{"formula": "hexagonal V2Ti2AlN3", "sg": "P6_3/mmc", "xc": "DFT-r2SCAN", "normalized volume derivative of the magnetic moment, (V/M)(dM/dV)": 2.98, "inverse volume compressibility [GPa]": 210}
{"formula": "monoclinic C6H4Cl2CuN2", "sg": "P2_1/c", "xc": "r²SCAN+rVV10 shifted to the HSE06 gap", "static refractive index n(0)": 1.78, "ε_∞": 3.16, "index of refraction at 589 nm": 1.82, "static electronic birefringence": 0.297, "birefringence (λ = 589 nm)": 0.320, "Abbe number": 23}